r2SCAN meta-GGA predicts that Pt2Al3 (space group R-3m) has a unit cell volume (hexagonal axes, 15 atoms) of 226.8 Å³.

r2SCAN+D3(BJ)-ATM+SOC predicts that thiourea phase I (thiocarbamide) has a unit cell volume (Z = 4) of 341.8 Å³ and a volume per atom of 10.68 Å³.

DFT-LDA gives monoclinic Li$_2$TaSbO$_6$ (space group C2/m) a unit cell volume of 458.0 Å³ and a number of formula units Z of 4.

r2SCAN meta-GGA gives hexagonal Zr$_3$C$_2$S (space group P6$_3$/mmc) a unit cell volume (12 atoms) of 176.9 Å³.

r2SCAN meta-GGA predicts that orthorhombic Ni$_2$IrCu (space group Pmm2) has a unit cell volume (4 atoms) of 47.32 Å³ and a volume per atom of 11.83 Å³.

GGA-PBEsol predicts that triclinic SnPbAuI$_7$ (space group P1) has a unit cell volume (10 atoms) of 373.1 Å³.

MACE-MPA-0 (machine-learned potential) predicts that hexagonal Pb$_3$SeTe$_2$ (space group P$\bar{6}$m2) has a unit cell volume of 204.3 Å³ and a number of atoms in the cell of 6.

PET-MAD-S 1.6 (machine-learned potential) gives hexagonal Ge$_3$Sn$_3$P$_8$ (space group P$\bar{6}$) a unit cell volume of 370.3 Å³ and a number of formula units Z of 1.

r2SCAN meta-GGA predicts that monoclinic CoNiPt$_6$Si$_8$ (space group Cm) has a unit cell volume (32 atoms) of 455.0 Å³.

SevenNet-0 (machine-learned potential) predicts that orthorhombic CaZn$_3$PS$_2$Cl (space group Immm) has a unit cell volume of 324.2 Å³ and a number of formula units Z of 2.

r2SCAN meta-GGA gives Pb2Zn3S3Te2 (space group R3m) a unit cell volume (hexagonal axes) of 850.5 Å³ and a number of formula units Z of 3.

MACE-MPA-0 (machine-learned potential) gives Sr2TiSnO6 (space group Fm-3m) a unit cell volume (40 atoms) of 519.9 Å³.

HSE06 hybrid DFT predicts that antiperovskite Lu3AlC (space group Pm-3m) has a unit cell volume (5 atoms) of 107.1 Å³.

PBEsol+D3(BJ) gives monoclinic Cd$_2$HgSeTeS (space group C2) a unit cell volume (24 atoms) of 678.4 Å³.

r2SCAN+U gives monoclinic CuNiHfO$_4$ (space group P2/c) a unit cell volume of 755.3 Å³ and a number of formula units Z of 10.

HSE06+D3 predicts that K3SbS4 (space group Cmc21) has a unit cell volume (Z = 4) of 868.2 Å³.

PET-OMAD-S (machine-learned potential) gives BeHgZn2Te4 (space group R3m) a unit cell volume (hexagonal axes) of 672.5 Å³, a number of formula units Z of 3 and a volume per atom of 28.02 Å³.

r2SCAN meta-GGA gives tetragonal YThNi$_4$ (space group P4/nmm) a unit cell volume (Z = 2) of 204.2 Å³ and a volume per atom of 17.02 Å³.

HSE06 hybrid DFT gives tetragonal ZrCu$_2$Ge$_2$ (space group I4/mmm) a unit cell volume (10 atoms) of 155.1 Å³.

GGA-PBEsol gives rhombohedral zinc metal (Zn) (space group R$\bar{3}$m) a unit cell volume (hexagonal axes, 3 atoms) of 43.02 Å³ and a volume per atom of 14.34 Å³.

PET-MAD-S 1.6 (machine-learned potential) gives orthorhombic La$_2$Rh$_2$PdSi$_3$ (space group Amm2) a unit cell volume (Z = 2) of 305.0 Å³.

GGA-PBEsol predicts that MgPb3SeSTe2 (space group Pm) has a unit cell volume (8 atoms) of 243.1 Å³.

DFT-LDA gives monoclinic NbZr$_2$S$_3$Te$_3$ (space group Cm) a unit cell volume of 419.6 Å³ and a number of atoms in the cell of 18.

r2SCAN meta-GGA gives trigonal LaZnAlGe$_2$ (space group P3m1) a unit cell volume of 111.3 Å³ and a number of atoms in the cell of 5.

HSE06 hybrid DFT predicts that monoclinic Ni$_8$SbP$_2$ (space group C2/m) has a unit cell volume of 257.5 Å³, a number of formula units Z of 2 and a volume per atom of 11.71 Å³.

revPBE predicts that hexagonal tungsten dinitride (WN$_2$) (space group P6$_3$/mmc) has a unit cell volume (6 atoms) of 58.52 Å³.

r2SCAN meta-GGA gives rhombohedral dipalladium silicide (Pd$_2$Si) (space group R$\bar{3}$m) a unit cell volume (hexagonal axes) of 266.6 Å³ and a number of atoms in the cell of 18.

GGA-PBE gives orthorhombic GaTeI (space group Pnnm) a unit cell volume of 542.0 Å³ and a number of formula units Z of 4.

DFT-LDA predicts that orthorhombic LiAgO$_2$ (space group Pmna) has a unit cell volume (Z = 2) of 87.63 Å³.

HSE06 hybrid DFT predicts that orthorhombic PtSn$_3$O$_8$ (space group Cmmm) has a unit cell volume of 280.6 Å³ and a number of atoms in the cell of 24.

GGA-PBEsol gives KRhS2 (space group R-3m) a unit cell volume (hexagonal axes) of 277.3 Å³ and a number of atoms in the cell of 12.

PET-OMat-S (machine-learned potential) predicts that tetragonal Sc$_5$GeS$_4$ (space group I4/m) has a unit cell volume (20 atoms) of 370.1 Å³.